DFT results

r2SCAN predicts that Ta3NbFe2 (P4/mmm) has a net magnetic moment of 0.00 μB per atom.
r2SCAN gives YTiRuSi2 (I-4m2, No. 119) a states at the Fermi level per eV per atom of its element (Y 4d) of 0.28, a states at the Fermi level per eV per atom of its element (Ti 3d) of 0.50, a states at the Fermi level per eV per atom of its element (Ru 4d) of 0.46 and a states at the Fermi level per eV per atom of its element (Si 3p) of 0.12.
MACE-MPA-0 (machine-learned potential) gives Ta2HfGe3C6 (P3m1, No. 156) a formation energy of 0.18 eV per atom.
r2SCAN+rVV10 gives V2O5(001) covered by PdTe(0001) a shortest distance across of 2.87 Å.
HSE06 with spin–orbit coupling predicts that ordered In0.5Al0.5S (C2/c, No. 15) has a undoped conductivity over relaxation time (600 K) of 0.0014 ×10¹⁸ per Ω m s and a undoped conductivity over relaxation time (900 K) of 0.046 ×10¹⁸ per Ω m s.
PBEsol gives zirconium germanate (I4_1/a, No. 88) (+4.5% (001) biaxial strain) a lowest optical phonon at the zone centre (negative if imaginary) of 160.9 cm⁻¹, a mean electronic relative permittivity of 5.167, a long-wavelength refractive index (mean over directions) of 2.273 and a birefringence (extraordinary less ordinary index) of -0.076.
r2SCAN predicts that the (1 0 0) facet of CaNiAsN (P4/nmm, No. 129) (film thickness 3.7 Å) has a surface energy of 1.07 J/m².
r2SCAN with HSE06 band edges predicts that substitutional lanthanum on the calcium site (La_Ca) in alpha-calcium pentafluoroaluminate (under the most favorable growth conditions for the defect) (remark: further charges may be stable) has a formation energy with Fermi level in mid gap of -0.93 eV.
r2SCAN gives Pd3Al on amorphous Al2O3 (remark: a learned potential made the glass) a work function of the parted electrode of 4.62 eV and a unrelaxed work of separation of 1.10 J/m².
PBEsol gives ordered Sc0.5Al0.5N (P3m1, No. 156) (external pressure of 5 GPa) (remark: without LO-TO splitting) a highest zone-center phonon frequency of 675 cm⁻¹.
HSE06 predicts that KTlSn2Br6 (R3, No. 146) has a computed band gap of 3.23 eV.
r2SCAN gives MgTaPt6 (P4/mmm) a plasma frequency of 3.43 eV, a rms Fermi velocity of 3.82 ×10⁵ m/s, a resistivity times mean free path of 18.4 ×10⁻¹⁶ Ω m², a lowest plasma frequency of 3.20 eV, a highest plasma frequency of 3.54 eV and a resistivity times mean free path along best axis of 17.6 ×10⁻¹⁶ Ω m².
r2SCAN+rVV10 predicts that C6H12MnN8O2 (C2/c, No. 15) has an electrons per atom (filled shells, Mn 3d) of 5.2, a band centre from the valence band top (filled shells, Mn 3d) of -1.94 eV, an electrons per atom (filled shells, C 2p) of 2.6, a band centre from the valence band top (filled shells, C 2p) of -6.52 eV, an electrons per atom (filled shells, O 2p) of 5.1 and a band centre from the valence band top (filled shells, O 2p) of -5.74 eV.
r2SCAN+rVV10 gives monoclinic Al2O3(100) covered by InGaP2(001) [zincblende (100)] a work of separation of 0.549 J/m², a shortest distance across of 2.09 Å and an interface dipole of 0.772 eV.
rigid-ion Morse (force field) gives BaCaTi2O6 (P4/mmm, No. 123) a volume of 12.1 Å³ per atom.
r2SCAN gives Zn3MoN4 (Pmn21) a shear modulus of 64 GPa and a Young's modulus of 170 GPa.
r2SCAN with spin–orbit coupling predicts that electrons in ZnInGaSe2S2 (P1) has a highest power factor over relaxation time (300 K) of 1.8 ×10¹⁰ W/(m K² s), a highest power factor over relaxation time (600 K) of 4.9 ×10¹⁰ W/(m K² s) and a highest power factor over relaxation time (900 K) of 10 ×10¹⁰ W/(m K² s).
HSE06 with spin–orbit coupling predicts that p-type conduction in LaAuO (P4/nmm, No. 129) has a highest power factor over relaxation time (with a coefficient of at least 100 microvolt per K, 300 K) of 7.3 ×10¹⁰ W/(m K² s).
optB88-vdW gives Cd2HgZnSeS3 (Pmm2, No. 25) a hole mass (harmonic mean over directions) of 0.170 m_e.
r2SCAN predicts that SrPd2Ge4 (C2/m, No. 12) has a density of 6.86 g/cm³, a cohesive energy of 4.05 eV/atom and a states at Fermi level of 0.452 per eV per atom.
r2SCAN+rVV10 gives CsErSiS4 (P2_12_12_1, No. 19) (evaluated at temperature T = 300 K) a frequency below which heat is carried in 100 nm grains (50%) of 45 cm-1 and a frequency below which heat is carried in 100 nm grains (90%) of 151 cm-1.
PBEsol predicts that ScWN3 (P21/m) has a mean electron effective mass of 0.68 electron masses.
r2SCAN shifted to the HSE06 gap gives SrCa2MoN4 (Pbca) an onset of direct absorption at 1 per μm of 3.52 eV, a computed onset above band gap of 0.07 eV, an onset of direct absorption at 10 per μm of 3.66 eV, a direct absorption at 589 nm of 0.00 per μm and an efficiency of an ideal solar cell 0.5 μm thick by direct absorption of 1.2 %.
r2SCAN with HSE06's shift gives amorphous Zr–Si–Ba–O (22 at.% Zr, 8 at.% Si, 4.9 at.% Ba and 65 at.% O) (remark: a learned potential made the glass) a computed Tauc gap of 5.294 eV and a refractive index at 633 nm of 1.958.